Simulation summary

According to r2SCAN meta-GGA, tetragonal HfIn₂PtRu₂ (P4/mmm) (partner: GaN(10-10)) has a work of adhesion to GaN(10−10) by r2SCAN of 2.00 J/m² and a wetting ratio with GaN(10−10) by r2SCAN of 0.61.